crystal, space group, system, functional, remark, result
orthorhombic cadmium diphosphide (CdP2), Pna21, p-type carriers, r²SCAN+SOC, -, "S (900 K, doping 1e+18 cm⁻³) 750 uV/K; S (900 K, doping 1e+19 cm⁻³) 553 uV/K; S (900 K, doping 1e+20 cm⁻³) 359 uV/K; S (900 K, doping 1e+21 cm⁻³) 185 uV/K"
monoclinic Mn2 Pd8 Sn1, C2/m, -, r2SCAN meta-GGA, -, manganese 3d occupation number per atom 5.4; EF-referenced center of mass of the occupied Mn 3d partial DOS -3.23 eV; palladium 4d occupation number per atom 9.4; EF-referenced center of mass of the occupied Pd 4d partial DOS -2.80 eV; tin 5s occupation number per atom 1.3; EF-referenced center of mass of the occupied Sn 5s partial DOS -8.18 eV
monoclinic Bi1 In4 Te2, C2/m, -, r²SCAN+rVV10, -, N(EF) 0.32 per eV per atom
trigonal Ge2 O6 Zr1, P-31m, -, TPSS, doubtful, electron band mass 0.83 m_e
Sb2I2F11, C2, -, r²SCAN+rVV10, -, ωp 1.90 eV; square root of the mean-square Fermi velocity 3.33 ×10⁵ m/s; ρ0λ product 76.5 ×10⁻¹⁶ Ω m²; lowest Drude plasma frequency 0.08 eV; max. plasma freq. 3.28 eV; ρ × λ (best axis) 25.9 ×10⁻¹⁶ Ω m²
monoclinic Cu1 Fe1 K1 O8 P2, P21/c, -, r²SCAN+U, -, convex hull distance ΔE_hull 0.0 meV atom⁻¹; ρ_calc 3.57 g cm⁻³
monoclinic ordered Cd0.6Zn0.4Se0.8Te0.2, Cm, -, vdW-DF3-opt1, -, calculated E_gap 0.39 eV
4Ha-niobium diselenide, -, -, r²SCAN+rVV10, -, average interband ε₂ between 800 and 2500 nm 3.6